Computed values

We ran r2SCAN on the La-Ag-Al compound La2AgAl (P4/mmm) and found that its E_form is -0.33 eV per atom.
We ran r2SCAN+rVV10 on the bct In(101)/cubic La2O3(110) interface and found that its shortest interatomic distance across the interface is 2.20 Å and its interface dipole is 2.16 eV.
We ran r2SCAN on Sr3SiP4 (Pnma) and found that its n(Si 3p) per atom summed over filled states is 2.5, its n(P 3p) per atom summed over filled states is 4.3 and its occupied P 3p band center relative to the valence band maximum is -2.05 eV.
We ran r2SCAN on Hf2V3Mn (R-3m) and found that its g(E_F) is 0.87 per eV per atom.
When manganese platinum oxide (Mn3PtO8) (R-3m) is calculated with r2SCAN+U+rVV10, the area-normalized exfoliation energy is 22.8 meV Å⁻², the exfoliation energy per atom is 57 meV/atom and the single-layer ionization energy (IE) is 8.05 eV.
When the Sc-Ag-Sn compound ScAgSn (F-43m) (non-spin-polarized) is calculated with r2SCAN, the density is 6.63 g/cm³, the cohesion energy is 3.86 eV per atom and the total density of states (TDOS) at E_F is 0.124 per eV per atom.
We ran r2SCAN on HoAgPb (P63mc) and found that its Re(ε) at 633 nm is 9.3 and its dielectric loss factor ε″ at 633 nm wavelength is 31.
When the Mössbauer hyperfine parameters of 121Sb in Pb2YbSbO6 (C2/m) is calculated with r2SCAN, the Sb Mössbauer shift δ (w.r.t. InSb) is 8.32 mm/s, the Sb Mössbauer quadrupole coupling constant e²qQ is 1.75 mm/s, the principal EFG component V_zz at the Sb site is -4.00 ×10²¹ V/m² and the antimony electric field gradient (EFG) asymmetry parameter is 0.22.
We ran r2SCANh on the Sc-Os-Au compound Sc8OsAu2 (C2/m) and found that its volume per atom is 21.1 Å^3/atom.
We ran r2SCAN + spin-orbit coupling on iron molybdenum telluride (FeMoTe2) (P3m1) and found that its orbital moment μ_L of Fe for spins parallel to the a axis is 0.065 μB and its orbital moment μ_L of Mo for spins parallel to the a axis is 0.006 μB.
When zinc manganese fluoride (ZnMn2F6) (P4_2/mnm) is calculated with r2SCAN+U, the modulus of the manganese nuclear quadrupole coupling e²Qq/h is 20.7 MHz and the highest NQR transition frequency for Mn is 6.21 MHz.
When the Hf-Ru compound Hf2Ru (P-3m1) is calculated with PBEsol (remark: without LO-TO splitting), the highest optical phonon frequency at Γ is 174 cm^-1.
We ran r2SCAN+U on La2CoGeO6 (P21/c) (at 600 K) and found that its phonon frequency at 50% of cumulative κ_lat (grain size 100 nm) is 63 cm^-1 and its phonon frequency at 90% of cumulative κ_lat (grain size 100 nm) is 381 cm^-1.
When the Fe-Zn compound Fe4Zn (Fmmm) is calculated with r2SCAN, the bulk modulus K is 152 GPa.
When thallium calcium oxide (Tl2CaO2) (R-3m) is calculated with r2SCAN+rVV10, the average second-order on-site IFC of Tl atoms is 65 N/m, the average second-order on-site IFC of Ca atoms is 139 N/m and the average second-order on-site IFC of O atoms is 92 N/m.
We ran BEEF-vdW on yttrium silver silicide (YAg2Si2) (I4/mmm) and found that its volume per atom is 18.8 Å^3/atom.